RbMgUCl6 (space group P-31c); r2SCAN+U; chlorine 3p band centre (filled states only, valence band top at zero): -4.10 eV
monophosphate tungsten bronze W4O10(PO4); DFT-r2SCAN; formation energy: -2.3 eV/atom
RbBeScO3 (space group P21/m); DFT-r2SCAN; electron effective mass along a direction 4° from [101]: 0.60 m0; me* along b: 0.78 m0; electron effective mass along a direction 4° from [10−1]: 1.1 m0
Cu8As3Se (space group Pmma); DFT-r2SCAN; formation energy: 0.0 eV/atom
LiPd2Sb (space group Fm-3m); DFT-PBEsol; bulk modulus B0: 124 GPa
Ni12Zn3Ga (space group P4/mmm); DFT-r2SCAN; average atomic basin volume of nickel from Bader analysis: 11.2 Å^3; average atomic basin volume of zinc from Bader analysis: 10.4 Å^3; average atomic basin volume of gallium from Bader analysis: 10.9 Å^3
LiCaGaN2 (space group P21/c), at 300 K; DFT-r2SCAN; percentage ratio of third-order to harmonic forces under classical thermal sampling: 16; percentage share of four-phonon interactions in the scattering of heat-conducting phonons: 4; off-diagonal contribution to lattice thermal conductivity in percent: 5
TbPo (space group Fm-3m); r2SCAN+rVV10; shear modulus: 16.8 GPa; Young's modulus: 46.2 GPa; Poisson coefficient: 0.38; ρ_calc: 9.79 g/cm3; inverse volume compressibility: 62.2 GPa; Ranganathan–Ostoja-Starzewski anisotropy index: 43
Ba2ReO5 (100) (space group Pnma), top layer BaO2 (out of BaReO2), then O, Re (out of BaReO2) and BaO; DFT-r2SCAN; shift of the outer O atoms toward the vacuum, relative to the slab midplane: -0.10 Å; shift of the outer Ba atoms toward the vacuum, relative to the slab midplane: -0.21 Å
KAsO3 (space group P2_12_12_1); DFT-r2SCAN; mh* along b: 6.8 m0; a-axis hole mass mh,a: 7.8 m0; c-axis hole effective mass: 26 m0
Mg2Pd4Pt3 (space group C2/m); DFT-r2SCAN; volume: 15 Å³ per atom
Zr2Rh on 3C-SiC(001); r2SCAN with HSE06 band edges (remark: this method failed its lab check); φBn: 0.37 eV; φBp: 1.85 eV
La2CuPtO6 (space group C2/m); DFT-r2SCAN; volume: 13 Å³ per atom
C10H6O6 (space group C2/c), at 6 GPa; HSE06+D3; computed energy gap: 3.0 eV
HfZrS2Te2 (space group P-3m1), under biaxial strain of +1% in the (0001) plane; r2SCAN+rVV10; lowest zone-centre optic mode frequency (negative when imaginary): 25.06 1/cm
PaICl6 (space group P-1); r2SCAN+rVV10; chlorine 3p band centre (filled states only, valence band top at zero): -2.30 eV